Computed values

Boltzmann equation in r²SCAN run on B6Bi3Cs4Sb8 (F23), temperature: 300 finished: mean fractional phonon linewidth ⟨Γ/ω⟩ at T = 300 K from r²SCAN = 3.9 %